Calculated properties

| Compound | Space group | Case | Theory | Remark | Result |
|---|---|---|---|---|---|
| MnRuRhSi | F-43m, #216 | - | DFT-r2SCAN | - | absorption cross section per particle volume (C_abs/V) for a small sphere immersed in water, 400 to 700 nm 11 μm²/μm³; absorption cross section per particle volume (C_abs/V) for a small sphere immersed in water, 700 to 1350 nm 4.2 μm²/μm³ |
| Ni3As4O8 | P-42_1c, #114 | - | r2SCAN+U | - | crystal density 5.38 g/cm³; decomposition energy (negative if stable) 126 meV atom⁻¹ |
| Cu3In2(PO4)4 | P2_1/c, #14 | - | DFT-r2SCAN | - | vibrational contribution to the free energy at 50 K 87 meV atom⁻¹; vibrational contribution to the free energy at 100 K 86 meV atom⁻¹; vibrational contribution to the free energy at 200 K 77 meV atom⁻¹; vibrational contribution to the free energy at 298 K 63 meV atom⁻¹; vibrational contribution to the free energy at 600 K -14 meV atom⁻¹; vibrational contribution to the free energy at 1000 K -167 meV atom⁻¹ |
| film of trigonal La2O2S (0001) on cubic AlAs (111)A | - | - | r2SCAN+rVV10 with HSE06 band edges | - | valence band lineup (film measured from the substrate) -2.53 eV; conduction band lineup (film measured from the substrate) -0.428 eV |
| Ca3Ag6Sn5 | Immm | - | DFT-r2SCAN | - | C11 115 GPa; C12 51.6 GPa; C13 41.1 GPa; C22 93.9 GPa; C23 48.5 GPa; C33 88.0 GPa |
| monoclinic strontium monoaluminate | - | - | r2SCAN+rVV10 | - | shear modulus of elasticity 49 GPa; E 124 GPa |
| HfZrO | P3m1, #156 | - | MACE-MPA-0 (machine-learned potential) | - | wavenumber of the lowest-lying optical phonon at the Brillouin zone centre (negative if imaginary) 95.55 cm-1 |
| Fm-3m LiBr(100) on I41/a BaWO4(001) | - | - | r2SCAN+rVV10 | - | W_sep 0.741 J m-2; shortest interatomic distance across the interface 1.98 Å; interface dipole Δ 0.573 eV |
| YScAgZn | F-43m, #216 | - | TASK | - | DOS within ~0.2 eV of EF 0.605 states/eV per atom; mean Fermi speed 5.066 10⁵ m/s |
| Na2BaO | I4/mmm, #139 | - | DFT-r2SCAN | - | ΔEf -1.36 eV atom⁻¹ |
| In3PAs2 | Pm | Fe substituting for In (site 3 of 6), 4.17% Fe | r2SCAN+rVV10 | - | net spin magnetic moment per cell 5 Bohr magnetons; maximum site-projected spin moment 3.590 Bohr magnetons |
| Cr2SeSCl2 | Pmm2, #25 | - | r2SCAN+rVV10 | - | atomic volume 20.6 Å^3/atom |
| PtAlSi | P42/mmc | - | DFT-r2SCAN | - | atomic volume 16.2 Å^3/atom |
| Nb6CS2 | P2_1/c, #14 | - | DFT-r2SCAN | - | ε′(633 nm) -0.36; imaginary dielectric function ε2(633 nm) 25 |
| ordered Ba0.5Sr0.5Ni2V2O8 | I-4c2, #120 | - | r2SCAN+U | - | basal-plane hole effective mass 15 m_0; c-axis hole effective mass 16 m_0 |
| clinoenstatite (MgSiO3) | P21/c | interstitial Si | DFT-HSE06 | further charges may be stable | trap level Et − Ev (4+/2+) 2.92 eV; trap depth Ec − Et (4+/2+) 3.82 eV; trap level Et − Ev (2+/0) 4.52 eV; trap depth Ec − Et (2+/0) 2.21 eV |
| SrPt | Cmcm | - | DFT-r2SCAN | - | n(Pt 5d) per atom summed over filled states 9.5; Pt 5d-band center vs. EF (occupied states) -2.15 eV |
| LiSmGe | P-62m, #189 | p-type conduction | r2SCAN + spin-orbit coupling | The undoped crystal's own electrons and holes change the coefficient by 10 μV/K or more up to 10²⁰ per cm³ at 300 K, up to 10²⁰ at 600 K and up to 10²¹ at 900 K, and the second set's often at heavier doping and lower temperature too. Those values, of which some even have their sign reversed, hang on the overlap, and on giving electrons and holes the same relaxation time. r2SCAN can close a real gap. In the DFT code and without spin-orbit coupling, HSE06 gives these bands no gap | absolute Seebeck coefficient S(T = 300 K) at doping level N = 1e+18 cm⁻³ -57 μV/K; absolute Seebeck coefficient S(T = 300 K) at doping level N = 1e+19 cm⁻³ -39 μV/K; absolute Seebeck coefficient S(T = 300 K) at doping level N = 1e+20 cm⁻³ 88 μV/K; absolute Seebeck coefficient S(T = 300 K) at doping level N = 1e+21 cm⁻³ 54 μV/K |
| C2H18CdN2O12S2 | P-1, #2 | at 1 GPa | r2SCAN+rVV10+SOC | - | me* 0.82 m_0 |
| Pd3AgB | Amm2, #38 | - | DFT-r2SCAN | - | n(Pd 4d) per atom summed over filled states 9.3; Pd 4d-band center vs. EF (occupied states) -3.16 eV; n(Ag 4d) per atom summed over filled states 9.8; Ag 4d-band center vs. EF (occupied states) -4.48 eV; n(B 2p) per atom summed over filled states 2.3; B 2p-band center vs. EF (occupied states) -5.09 eV |
| ordered Ba0.5Ca0.5IrO4 | C2, #5 | - | DFT-r2SCAN | - | magnetization M 0.17 Bohr magnetons per atom |
| aragonite-type praseodymium orthoborate | - | - | fully quasi-harmonic phonons in HSE06 (with r2SCAN's k-mesh correction) | - | HSE06 fully quasi-harmonic mean linear CTE at 300 K 13.7 10⁻⁶/K |
| Cu2HgIn2S5 | Cm, #8 | Li incorporated on the Hg sublattice (Li_Hg) | r2SCAN with HSE06 band edges | - | unpaired electron count at charge 0 1; unpaired electron count at charge -1 0.00 |
| Ni2WO5 | P-1, #2 | - | r2SCAN+U | - | maximum local magnetic moment 1.71 Bohr magnetons; μ0M 0.00 T; lowest energy among non-FM spin configurations, referenced to FM -55 meV per magnetic atom |
| Ba6Bi2SbI3 | C2/m | - | r2SCAN+rVV10 | - | atomic volume 45.8 Å^3/atom |
| C6H3KN8O9 | P-1, #2 | - | r2SCAN + spin-orbit coupling | - | valence-band spin splitting 0.00 meV; coefficient α of the SOC-induced valence-band spin splitting 0.00 eV Å; conduction-band spin splitting 0.00 meV; spin-splitting coefficient αCB 0.00 eV Å |
| C10H11NO4S | P-1, #2 | - | r2SCAN+rVV10 | - | shear modulus of elasticity 4.4 GPa; E 11.5 GPa; negative ratio of transverse to axial strain 0.30; crystal density 1.51 g/cm³; bulk modulus (K) 9.0 GPa; universal elastic anisotropy (AU) 4.1 |
| HfGeO4 (hafnium germanate) | I4_1/amd, #141 | p-type conduction | HSE06 + spin-orbit coupling | - | absolute Seebeck coefficient S(T = 600 K) at doping level N = 1e+18 cm⁻³ 819 μV/K; absolute Seebeck coefficient S(T = 600 K) at doping level N = 1e+19 cm⁻³ 620 μV/K; absolute Seebeck coefficient S(T = 600 K) at doping level N = 1e+20 cm⁻³ 423 μV/K; absolute Seebeck coefficient S(T = 600 K) at doping level N = 1e+21 cm⁻³ 228 μV/K |
| Ba4AgBi8 | Pmm2, #25 | - | r2SCAN+rVV10 | - | ΔEf -0.71 eV atom⁻¹ |
| Ba2CuWO6 | C2/m, #12 | - | DFT-r2SCAN | - | magnetization M 0.00 Bohr magnetons per atom |
| Mg14CoSb | P-6m2 | - | DFT-r2SCAN | - | magnetization M 0.00 Bohr magnetons per atom |
| LaPt2Au | P4/mmm, #123 | - | DFT-r2SCAN | - | wavenumber of the lowest-lying optical phonon at the Brillouin zone centre (negative if imaginary) 70.36 cm-1 |